1. hcp Cd [P63/mmc], uniaxial strain ε = -0.75% along [11-20]: r2SCAN meta-GGA lowest optical phonon frequency at Γ (imaginary shown as negative) 34.37 1/cm
2. chalcopyrite GeMgP2, P-site vacancy: HSE06 hybrid DFT (remark: further charges may be stable) (3+/+) transition level above the valence band 0.13 eV, (3+/+) transition level below the conduction band 1.98 eV, (+/0) donor level above the valence band 0.76 eV, (+/0) donor level below the conduction band 1.35 eV, (0/-) acceptor level above the valence band 1.09 eV, (0/-) acceptor level below the conduction band 1.01 eV